DFT results

Q: What does r2SCAN meta-GGA give for 2H-tungsten sulfoselenide (P6₃mc)?
A: The unit cell volume is 121.7 Å³ and the number of atoms in the cell is 6.

Task: estimate the r2SCAN meta-GGA result for B2 AgLa.
Answer: unit cell volume 55.60 Å³ and number of formula units Z 1

Task: estimate the DFT (PBEsol) result for CdZnMgO₃ (P1).
Answer: unit cell volume (12 atoms) 157.0 Å³

Q: What does DFT (PBEsol) give for LiP₃O₈ (C2/m)?
A: The unit cell volume is 276.7 Å³, the number of formula units Z is 2 and the volume per atom is 11.53 Å³.